compound; space group; functional; result
monoclinic dipotassium magnesium dicarbonate (K₂Mg(CO₃)₂); Cm, no. 8; PBE0; "cell volume V 350.0 Å³; number of atoms in the cell 22"
trigonal HfMgF₆; P3̄1c, no. 163; GGA-PBEsol; "unit cell volume 219.4 Å³; number of formula units Z 2"
cubic In₃La; Pm3̄m, no. 221; BEEF-vdW; unit cell volume (4 atoms) 112.8 Å³
beta-zirconium monosilicide; Cmcm, no. 63; AM05; volume of the conventional unit cell (Z = 4) 137.8 Å³